First-principles data

Q: What does DFT (r2SCAN) give for ZrSi in F$\bar{4}$3m?
A: The cell volume V (8 atoms) is 226.4 Å³.

Task: estimate the DFT (r2SCAN) result for MnNiPdPt in Pmmm.
Answer: cell volume V 55.08 Å³ and number of formula units Z 1

Q: What does SevenNet-0 (machine-learned potential) give for AgF2H in R-3m?
A: The cell volume V (hexagonal axes, 12 atoms) is 173.8 Å³.

Task: estimate the DFT (r2SCAN) result for DyNiBi in F-43m.
Answer: cell volume V (12 atoms) 265.6 Å³

Task: estimate the PBE+D3(BJ) result for MgInS2I in P2/m.
Answer: cell volume V 132.6 Å³ and number of atoms in the cell 5

Task: estimate the DFT (r2SCAN) result for CdHg$_{2}$S$_{3}$ in Cmc2$_{1}$.
Answer: cell volume V 619.9 Å³ and number of formula units Z 4

Task: estimate the PBE+U result for BaVCr$_{2}$O$_{7}$ in Pmmn.
Answer: cell volume V 341.0 Å³ and number of atoms in the cell 22

Task: estimate the PET-OMat-S (machine-learned potential) result for Y$_{4}$Au$_{2}$ZnGa in R$\bar{3}$m.
Answer: cell volume V (hexagonal axes) 559.8 Å³ and number of formula units Z 3